Formula  Symmetry  Theory  Result
C14H8AgN5  C2/c  r²SCAN+rVV10  V_zz at the Ag nucleus -19.1 ×10²¹ V/m²; EFG asymmetry (Ag) 0.51
tetragonal Rb2KOBr  P4/mmm, no. 123  r²SCAN+rVV10  V_zz at the Rb nucleus -19.6 ×10²¹ V/m²; EFG asymmetry (Rb) 0.05; modulus of the rubidium nuclear quadrupole coupling e²Qq/h 63.2 MHz; max. NQR freq. (Rb) 31.6 MHz; V_zz at the K nucleus -10.6 ×10²¹ V/m²; EFG asymmetry (K) 0.00
triclinic C14H9ClN4O5S  P-1, no. 2  r²SCAN+rVV10  V_zz at the S nucleus 19.8 ×10²¹ V/m²; EFG asymmetry (S) 0.94; modulus of the sulfur nuclear quadrupole coupling e²Qq/h 33.3 MHz; max. NQR freq. (S) 18.9 MHz; V_zz at the Cl nucleus 37.6 ×10²¹ V/m²; EFG asymmetry (Cl) 0.19
tetragonal YMgSn2  P4/mmm, no. 123  r²SCAN  V_zz at the Sn nucleus -17.0 ×10²¹ V/m²; EFG asymmetry (Sn) 0.95
monoclinic NaBiP4O12  P2_1/c, no. 14  r²SCAN  V_zz at the Na nucleus 0.70 ×10²¹ V/m²; EFG asymmetry (Na) 0.51; modulus of the sodium nuclear quadrupole coupling e²Qq/h 1.77 MHz; max. NQR freq. (Na) 0.922 MHz; V_zz at the Bi nucleus -10.5 ×10²¹ V/m²; EFG asymmetry (Bi) 0.64
Rb4Au2AsP  Amm2  r²SCAN+rVV10  V_zz at the As nucleus -9.83 ×10²¹ V/m²; EFG asymmetry (As) 0.00; modulus of the arsenic nuclear quadrupole coupling e²Qq/h 73.9 MHz; max. NQR freq. (As) 37.0 MHz; V_zz at the P nucleus -3.87 ×10²¹ V/m²; EFG asymmetry (P) 0.27
tetragonal RaHI  P4/nmm, no. 129  r²SCAN+rVV10  V_zz at the I nucleus 0.88 ×10²¹ V/m²; EFG asymmetry (I) 0.00; modulus of the iodine nuclear quadrupole coupling e²Qq/h 14.6 MHz; max. NQR freq. (I) 4.38 MHz
Ca2Au4Zn3Sn  P-4m2  r²SCAN  V_zz at the Ca nucleus 1.15 ×10²¹ V/m²; EFG asymmetry (Ca) 0.46; modulus of the calcium nuclear quadrupole coupling e²Qq/h 1.13 MHz; max. NQR freq. (Ca) 0.237 MHz; V_zz at the Sn nucleus -7.14 ×10²¹ V/m²; EFG asymmetry (Sn) 0.00
K2AuSbBr6  P1  r²SCAN+rVV10  V_zz at the Sb nucleus 3.32 ×10²¹ V/m²; EFG asymmetry (Sb) 0.11; modulus of the antimony nuclear quadrupole coupling e²Qq/h 43.5 MHz; max. NQR freq. (Sb) 13.0 MHz
YNiZnGe2  I-4m2  r²SCAN  V_zz at the Y nucleus 1.04 ×10²¹ V/m²; EFG asymmetry (Y) 0.00; V_zz at the Ni nucleus 0.44 ×10²¹ V/m²; EFG asymmetry (Ni) 0.00; modulus of the nickel nuclear quadrupole coupling e²Qq/h 1.72 MHz; max. NQR freq. (Ni) 0.858 MHz
rhombohedral LaMo6Se8  R-3, no. 148  r²SCAN  V_zz at the La nucleus -10.1 ×10²¹ V/m²; EFG asymmetry (La) 0.00; modulus of the lanthanum nuclear quadrupole coupling e²Qq/h 50.1 MHz; max. NQR freq. (La) 10.7 MHz; V_zz at the Mo nucleus -3.21 ×10²¹ V/m²; EFG asymmetry (Mo) 0.50
monoclinic Ba2AgO  P2_1/c, no. 14  r²SCAN+rVV10  V_zz at the Ag nucleus 7.09 ×10²¹ V/m²; EFG asymmetry (Ag) 0.60; V_zz at the O nucleus -0.68 ×10²¹ V/m²; EFG asymmetry (O) 0.88; modulus of the oxygen nuclear quadrupole coupling e²Qq/h 0.418 MHz; max. NQR freq. (O) 0.113 MHz
AgNbO3  Pbcm  r²SCAN  V_zz at the Nb nucleus 3.56 ×10²¹ V/m²; EFG asymmetry (Nb) 0.94; modulus of the niobium nuclear quadrupole coupling e²Qq/h 27.5 MHz; max. NQR freq. (Nb) 4.25 MHz
LaRh3Sn2  P6/mmm  r²SCAN  V_zz at the Sn nucleus -14.9 ×10²¹ V/m²; EFG asymmetry (Sn) 0.00
monoclinic TlLuGeSe3  P2_1/m, no. 11  r²SCAN+rVV10  V_zz at the Tl nucleus -10.0 ×10²¹ V/m²; EFG asymmetry (Tl) 0.74; V_zz at the Lu nucleus -1.16 ×10²¹ V/m²; EFG asymmetry (Lu) 0.34; modulus of the lutetium nuclear quadrupole coupling e²Qq/h 98.2 MHz; max. NQR freq. (Lu) 20.8 MHz
orthorhombic YNiZn2  Cmcm, no. 63  r²SCAN  V_zz at the Zn nucleus -2.59 ×10²¹ V/m²; EFG asymmetry (Zn) 0.95; modulus of the zinc nuclear quadrupole coupling e²Qq/h 7.65 MHz; max. NQR freq. (Zn) 2.04 MHz
tetragonal Mo9NiSi6  I-42m, no. 121  r²SCAN  V_zz at the Ni nucleus -3.98 ×10²¹ V/m²; EFG asymmetry (Ni) 0.00; modulus of the nickel nuclear quadrupole coupling e²Qq/h 15.6 MHz; max. NQR freq. (Ni) 7.79 MHz
tetragonal VRuIr2  P4/mmm, no. 123  r²SCAN  V_zz at the V nucleus 0.20 ×10²¹ V/m²; EFG asymmetry (V) 0.00; modulus of the vanadium nuclear quadrupole coupling e²Qq/h 0.255 MHz; max. NQR freq. (V) 0.055 MHz; EFG asymmetry (Ru) 0.00
orthorhombic ScHfAl2  Cmmm, no. 65  r²SCAN  V_zz at the Sc nucleus -1.65 ×10²¹ V/m²; EFG asymmetry (Sc) 0.22; modulus of the scandium nuclear quadrupole coupling e²Qq/h 8.80 MHz; max. NQR freq. (Sc) 1.88 MHz; V_zz at the Hf nucleus -10.6 ×10²¹ V/m²; EFG asymmetry (Hf) 0.37
orthorhombic ordered SrIn0.25Ga0.75  Pmm2, no. 25  r²SCAN  V_zz at the In nucleus 4.51 ×10²¹ V/m²; EFG asymmetry (In) 0.36; modulus of the indium nuclear quadrupole coupling e²Qq/h 84.2 MHz; max. NQR freq. (In) 13.9 MHz
tetragonal ordered ScMg0.5Zn1.5  P4/mmm, no. 123  r²SCAN  V_zz at the Sc nucleus 0.31 ×10²¹ V/m²; EFG asymmetry (Sc) 0.00; modulus of the scandium nuclear quadrupole coupling e²Qq/h 1.64 MHz; max. NQR freq. (Sc) 0.352 MHz; V_zz at the Mg nucleus -0.76 ×10²¹ V/m²; EFG asymmetry (Mg) 0.00
hexagonal Y2Rh9B6  P6/mmm, no. 191  r²SCAN  V_zz at the Y nucleus 8.34 ×10²¹ V/m²; EFG asymmetry (Y) 0.00
SrZnCr(PO4)2  P-1  r²SCAN+U  V_zz at the Sr nucleus -7.02 ×10²¹ V/m²; EFG asymmetry (Sr) 0.81; modulus of the strontium nuclear quadrupole coupling e²Qq/h 51.7 MHz; max. NQR freq. (Sr) 8.14 MHz; V_zz at the Zn nucleus -6.51 ×10²¹ V/m²; EFG asymmetry (Zn) 0.28
SnV3S6  P6322  r²SCAN  V_zz at the Sn nucleus -2.30 ×10²¹ V/m²; EFG asymmetry (Sn) 0.09; V_zz at the S nucleus 2.87 ×10²¹ V/m²; EFG asymmetry (S) 0.73; modulus of the sulfur nuclear quadrupole coupling e²Qq/h 4.82 MHz; max. NQR freq. (S) 2.62 MHz
LaRh2Zn2B  P4/mmm  r²SCAN  V_zz at the La nucleus -15.4 ×10²¹ V/m²; EFG asymmetry (La) 0.00; modulus of the lanthanum nuclear quadrupole coupling e²Qq/h 76.7 MHz; max. NQR freq. (La) 16.4 MHz; V_zz at the Rh nucleus 3.76 ×10²¹ V/m²; EFG asymmetry (Rh) 0.57
rhombohedral AuCrO2  R-3m, no. 166  r²SCAN+U  V_zz at the Cr nucleus 2.34 ×10²¹ V/m²; EFG asymmetry (Cr) 0.00; modulus of the chromium nuclear quadrupole coupling e²Qq/h 8.50 MHz; max. NQR freq. (Cr) 4.25 MHz; V_zz at the O nucleus 5.49 ×10²¹ V/m²; EFG asymmetry (O) 0.00
BaLaAsO  Pmc21  r²SCAN+rVV10  V_zz at the Ba nucleus 17.8 ×10²¹ V/m²; EFG asymmetry (Ba) 0.65; modulus of the barium nuclear quadrupole coupling e²Qq/h 102 MHz; max. NQR freq. (Ba) 54.3 MHz; V_zz at the La nucleus -26.0 ×10²¹ V/m²; EFG asymmetry (La) 0.13
orthorhombic IrIn2Sn  Cmcm, no. 63  r²SCAN  V_zz at the In nucleus -5.49 ×10²¹ V/m²; EFG asymmetry (In) 0.33; modulus of the indium nuclear quadrupole coupling e²Qq/h 103 MHz; max. NQR freq. (In) 16.9 MHz; V_zz at the Sn nucleus 30.2 ×10²¹ V/m²; EFG asymmetry (Sn) 0.52
Sr3NiIn3  C2/m  r²SCAN  V_zz at the Ni nucleus 0.98 ×10²¹ V/m²; EFG asymmetry (Ni) 0.55; modulus of the nickel nuclear quadrupole coupling e²Qq/h 3.84 MHz; max. NQR freq. (Ni) 2.02 MHz
monoclinic RbKSiSe3  C2/m, no. 12  r²SCAN+rVV10  V_zz at the Rb nucleus 2.80 ×10²¹ V/m²; EFG asymmetry (Rb) 0.01; modulus of the rubidium nuclear quadrupole coupling e²Qq/h 9.04 MHz; max. NQR freq. (Rb) 4.52 MHz; V_zz at the K nucleus 0.91 ×10²¹ V/m²; EFG asymmetry (K) 0.71
tetragonal V4Mo3Ir  P4/mmm, no. 123  r²SCAN  V_zz at the V nucleus 0.24 ×10²¹ V/m²; EFG asymmetry (V) 0.72; modulus of the vanadium nuclear quadrupole coupling e²Qq/h 0.299 MHz; max. NQR freq. (V) 0.061 MHz
tetragonal CaAu3Ge  I4mm, no. 107  r²SCAN  V_zz at the Ca nucleus -0.03 ×10²¹ V/m²